Computed values

Zn2Ba2P2O in C2/m was studied in r2SCAN, where its isochoric heat capacity (50 K) equals 54.6 J/(mol K), its isochoric heat capacity (100 K) equals 107.8 J/(mol K), its isochoric heat capacity (200 K) equals 149.8 J/(mol K), its isochoric heat capacity (298 K) equals 162.4 J/(mol K), its isochoric heat capacity (600 K) equals 171.5 J/(mol K) and its isochoric heat capacity (1000 K) equals 173.6 J/(mol K).

CrBiSbO6 in P42nm was studied in r2SCAN+U, where its isochoric heat capacity (50 K) equals 24.3 J/(mol K), its isochoric heat capacity (100 K) equals 68.4 J/(mol K), its isochoric heat capacity (200 K) equals 136.8 J/(mol K), its isochoric heat capacity (298 K) equals 173.7 J/(mol K), its isochoric heat capacity (600 K) equals 208.8 J/(mol K) and its isochoric heat capacity (1000 K) equals 218.7 J/(mol K).

InCuLa in P-62m was studied in r2SCAN, where its isochoric heat capacity (50 K) equals 38.7 J/(mol K), its isochoric heat capacity (100 K) equals 62.1 J/(mol K), its isochoric heat capacity (200 K) equals 71.4 J/(mol K), its isochoric heat capacity (298 K) equals 73.2 J/(mol K), its isochoric heat capacity (600 K) equals 74.4 J/(mol K) and its isochoric heat capacity (1000 K) equals 74.7 J/(mol K).

Within r2SCAN, ZnNa2B6O11 in C2/c is found to have an isochoric heat capacity (50 K) of 50 J/(mol K), an isochoric heat capacity (100 K) of 120 J/(mol K), an isochoric heat capacity (200 K) of 212 J/(mol K), an isochoric heat capacity (298 K) of 282 J/(mol K), an isochoric heat capacity (600 K) of 402 J/(mol K) and an isochoric heat capacity (1000 K) of 456 J/(mol K).

Within r2SCAN+rVV10, HfPbTl2S4 in C2/c is found to have an isochoric heat capacity (50 K) of 89.6 J/(mol K), an isochoric heat capacity (100 K) of 140.8 J/(mol K), an isochoric heat capacity (200 K) of 179.2 J/(mol K), an isochoric heat capacity (298 K) of 189.6 J/(mol K), an isochoric heat capacity (600 K) of 196.8 J/(mol K) and an isochoric heat capacity (1000 K) of 198.4 J/(mol K).

palladium dinitrate (Pd(NO3)2) in P21/c was studied in r2SCAN+rVV10, where its isochoric heat capacity (50 K) equals 28.8 J/(mol K), its isochoric heat capacity (100 K) equals 65.7 J/(mol K), its isochoric heat capacity (200 K) equals 108.0 J/(mol K), its isochoric heat capacity (298 K) equals 135.0 J/(mol K), its isochoric heat capacity (600 K) equals 183.6 J/(mol K) and its isochoric heat capacity (1000 K) equals 206.1 J/(mol K).

Within r2SCAN+rVV10, ZrSnSe4 in Imm2 is found to have an isochoric heat capacity (50 K) of 58.8 J/(mol K), an isochoric heat capacity (100 K) of 107.4 J/(mol K), an isochoric heat capacity (200 K) of 136.2 J/(mol K), an isochoric heat capacity (298 K) of 143.4 J/(mol K), an isochoric heat capacity (600 K) of 148.2 J/(mol K) and an isochoric heat capacity (1000 K) of 148.8 J/(mol K).

CoTi4P6O24 in R-3 was studied in r2SCAN+U, where its isochoric heat capacity (50 K) equals 74 J/(mol K), its isochoric heat capacity (100 K) equals 210 J/(mol K), its isochoric heat capacity (200 K) equals 427 J/(mol K), its isochoric heat capacity (298 K) equals 560 J/(mol K), its isochoric heat capacity (600 K) equals 749 J/(mol K) and its isochoric heat capacity (1000 K) equals 822 J/(mol K).

Within r2SCAN, Ag2PdCr2S6 in C2/m is found to have an isochoric heat capacity (50 K) of 63 J/(mol K), an isochoric heat capacity (100 K) of 132 J/(mol K), an isochoric heat capacity (200 K) of 216 J/(mol K), an isochoric heat capacity (298 K) of 244 J/(mol K), an isochoric heat capacity (600 K) of 266 J/(mol K) and an isochoric heat capacity (1000 K) of 272 J/(mol K).

Within r2SCAN, ZrSrTeO6 in P-31c is found to have an isochoric heat capacity (50 K) of 31.5 J/(mol K), an isochoric heat capacity (100 K) of 72.0 J/(mol K), an isochoric heat capacity (200 K) of 133.2 J/(mol K), an isochoric heat capacity (298 K) of 169.2 J/(mol K), an isochoric heat capacity (600 K) of 207.0 J/(mol K) and an isochoric heat capacity (1000 K) of 217.8 J/(mol K).

LiNbO3-type FeScO3 in R3c was studied in r2SCAN+U, where its isochoric heat capacity (50 K) equals 7.5 J/(mol K), its isochoric heat capacity (100 K) equals 31.0 J/(mol K), its isochoric heat capacity (200 K) equals 74.0 J/(mol K), its isochoric heat capacity (298 K) equals 95.5 J/(mol K), its isochoric heat capacity (600 K) equals 116.0 J/(mol K) and its isochoric heat capacity (1000 K) equals 121.5 J/(mol K).

Within r2SCAN+U, VGaZnO4 in C2/m is found to have an isochoric heat capacity (50 K) of 13.3 J/(mol K), an isochoric heat capacity (100 K) of 46.2 J/(mol K), an isochoric heat capacity (200 K) of 102.2 J/(mol K), an isochoric heat capacity (298 K) of 132.3 J/(mol K), an isochoric heat capacity (600 K) of 161.7 J/(mol K) and an isochoric heat capacity (1000 K) of 170.1 J/(mol K).